Simulation summary

Pd<sub>8</sub>AuP<sub>2</sub> in C2/m, no. 12 was studied in r²SCAN, where its heat of formation equals -0.4 eV atom⁻¹.
Within r²SCAN, Mg12RhZn6 in R-3 is found to have an orbital-resolved DOS at E<sub>F</sub> for Rh 4d (eV⁻¹ per Rh atom) of 0.45 and an orbital-resolved DOS at E<sub>F</sub> for Zn 3d (eV⁻¹ per Zn atom) of 0.005.
Ag2CdSnSe3S in Pc was studied in HSE, where its computed E<sub>gap</sub> equals 1.2 eV.
Within r²SCAN, crystalline TiVN<sub>2</sub> deposited on a-Al<sub>2</sub>O<sub>3</sub>, with 7 O/nm² at the interface (remark: a learned potential made the glass; this method failed its lab check) is found to have an effective work function (EWF) of 5.767 eV.
SrCaAs<sub>2</sub>O<sub>7</sub> in P-1, no. 2 was studied in r²SCAN, where its distance between the nearest arsenic and oxygen atoms equals 1.66 Å, its distance between the nearest calcium and oxygen atoms equals 2.28 Å and its distance between the nearest strontium and oxygen atoms equals 2.50 Å.
A neutral ruthenium monovacancy (V<sub>Ru</sub>) in CaRu<sub>2</sub>As<sub>2</sub> in I4/mmm, no. 139 (in the ruthenium-rich limit) was studied in r²SCAN, where its unrelaxed formation energy E<sub>f</sub> equals 1.09 eV and its change in total magnetic moment equals 0.0 Bohr magnetons.
CdPdAu<sub>6</sub> in I4/mmm, no. 139 (pressurized to 4 GPa) was studied in HSE (remark: without LO-TO splitting), where its highest phonon wavenumber at q = 0 (without LO–TO splitting) equals 164 cm⁻¹.
Within r²SCAN, ScCuIn<sub>2</sub> in Cmcm, no. 63 is found to have an atomic volume of 20 Å3/atom.
Within r²SCAN, Mg<sub>2</sub>Ni<sub>4</sub>C in I4<sub>1</sub>/amd, no. 141 is found to have a heat of formation of -0.1 eV atom⁻¹.
a-Sc<sub>0.7</sub>Si<sub>0.3</sub>O<sub>1.41</sub>N<sub>0.16</sub> on GaN was studied in r2SCAN with hybrid band edges (remark: a learned potential made the glass), where its VBO (GaN − Sc<sub>0.7</sub>Si<sub>0.3</sub>O<sub>1.41</sub>N<sub>0.16</sub>) equals 0.505 eV.
Within r2SCAN+rVV10, 1L MoSe<sub>2</sub> supported on Ca<sub>2</sub>N is found to have an unrelaxed interfacial cleavage energy of 1.50 J/m², an equilibrium interlayer distance d<sub>eq</sub> of 2.66 Å, a WF of the contact of 3.58 eV and a change in E<sub>vac</sub> after adding the 2D layer of 0.849 eV.
Within r²SCAN, AlSiO<sub>3</sub>(OH) phase Egg (temperature: 300 K) is found to have a cubic-to-harmonic force ratio in percent at classical thermal displacements of 11, a percentage share of four-phonon interactions in the scattering of heat-conducting phonons of 9 and a coherence contribution to lattice thermal conductivity in percent of 5.
Within r2SCAN+SOC, VRh<sub>2</sub>Zn in Fm-3m, no. 225 is found to have an orbital moment μ<sub>L</sub> of Rh for spins parallel to the a axis of -0.006 Bohr magnetons.
Within HSE06 with spin-orbit coupling where it matters, at 300 K, Ag2InAlSe4 in I-4 is found to have a m*<sub>DOS</sub>,e (HSE06) of 0.14 m0.
Ba<sub>2</sub>SrMg in P4/mmm, no. 123 (in the Ba<sub>2</sub>SrZn lattice) was studied in rMS-RPBEl (remark: doubtful), where its average v<sub>F</sub> equals 2.441 10⁵ m/s.
Within r²SCAN, Sr2Ni4InAs3 in P-4m2 is found to have an imaginary dielectric function ε<sub>2</sub> (interband only) at 3 eV of 6.4 and an imaginary dielectric function ε<sub>2</sub> (interband only) at 5 eV of 7.2.
NiCoFeF6 in P42nm was studied in r2SCAN+U shifted to the HSE06 gap, where its ordinary refractive index at 589 nm equals 1.56 and its refractive index n in the crystallographic c direction at λ = 589 nm equals 1.58.
Within r²SCAN, ordered K<sub>1.5</sub>Na<sub>0.5</sub>SeO<sub>3</sub> in P-3m1, no. 164 is found to have an energy above the hull (EAH) of 1 meV per atom, a cohesive energy of 3.74 eV atom⁻¹ and a mass per unit volume of 3.12 g cm⁻³.
Within r²SCAN, CaY3Ir in P21/m is found to have a ρ × λ (worst axis) of 47.6 ×10⁻¹⁶ Ω m² and a spin polarisation of the current of 14 %.
ordered Hg<sub>0.5</sub>Cd<sub>0.5</sub>Se in Cm, no. 8 was studied in PET-OMat-S+D3(BJ) (machine-learned potential), where its min. optical phonon freq. at Γ (imag. as negative) equals 18.10 cm⁻¹.
Within HSE, K4HgBi2 in R-3m is found to have a computed E<sub>gap</sub> of 1.0 eV.
Electrons in SrTeO4 in Pbcn was studied in r2SCAN+SOC, where its Seebeck coefficient at 600 K and a carrier concentration of 1e+18 cm⁻³ equals -511 μV/K, its Seebeck coefficient at 600 K and a carrier concentration of 1e+19 cm⁻³ equals -315 μV/K, its Seebeck coefficient at 600 K and a carrier concentration of 1e+20 cm⁻³ equals -138 μV/K and its Seebeck coefficient at 600 K and a carrier concentration of 1e+21 cm⁻³ equals -36 μV/K.
Within GGA-PBEsol, Ba2PtCu in R3m (-2.25% biaxial strain in the (0001) plane, other dimensions held) is found to have a density of states within about 0.2 eV of the Fermi energy of 0.971 states/eV per atom, an average v<sub>F</sub> of 2.784 10⁵ m/s, a strain energy per atom of 9.745 meV per atom and a mean in-plane stress (negative in compression) of -1.897 GPa.
KCuCl<sub>2</sub> in I-42d, no. 122 (biaxially strained by -1.5% in the (001) plane) was studied in r2SCAN+D4, where its computed E<sub>gap</sub> equals 1.9 eV.
AgCd<sub>2</sub>GaS<sub>4</sub> (010) in Pmn2<sub>1</sub>, no. 31 was studied in r2SCAN+rVV10, where its surface energy γ equals 0.5 J/m².
Within GGA-PBEsol, ordered PbSe<sub>0.8</sub>Te<sub>0.2</sub> (001) in Immm, no. 71 (thickness t = 10.9 Å) is found to have a work function φ of 4.5 eV.
amorphous Ge36In5Se59 was studied in r2SCAN+rVV10 (remark: a learned potential made the glass; this method failed its lab check; its conductivities tend to be low), where its Allen–Feldman thermal conductivity κ<sub>AF</sub> at T = 600 K equals 0.181 W/m-K.
Within r²SCAN, double perovskite Sr<sub>2</sub>MnTeO<sub>6</sub> in P2<sub>1</sub>/c, no. 14 is found to have a largest atom-resolved magnetic moment of 4.09 Bohr magnetons, a saturation magnetisation μ_0M_s of 0.00 T and a lowest energy among non-FM spin configurations, referenced to FM of -51 meV per magnetic atom.
NaTl<sub>2</sub>In<sub>3</sub>Cl<sub>6</sub> in C2/m, no. 12 was studied in r²SCAN, where its r2SCAN E<sub>g</sub> w/o SOC equals 1.73 eV.
Within the study of a defect (r2SCAN+rVV10, against HSE06's band edges), a hydrogen interstitial (H<sub>i</sub>) in Na<sub>3</sub>SiTe<sub>3</sub> in P2<sub>1</sub>/c, no. 14 is found to have an energy of formation of the defect with the Fermi energy at the gap centre, in the growth limit that favours it of 1.84 eV and a H⁺ interstitial formation energy at the valence band edge of 0.52 eV.
MgNiO<sub>3</sub> in R-3, no. 148 (element: O) was studied in r2SCAN+U, where its O vacancy formation energy E<sub>vac</sub> at the surface equals 1.20 eV.
C12H11N5O in P21 was studied in r2SCAN+rVV10, where its electron DOS effective mass equals 17 m0, its effective conduction band density of states (300 K) equals 1.7e+21 cm^-3, its energy difference between the first and second conduction bands equals 0.00 eV, its effective mass of a hole (m*<sub>h</sub>) equals 6.2 m0, its valence band DOS mass equals 11 m0 and its effective valence band density of states (300 K) equals 9.3e+20 cm^-3.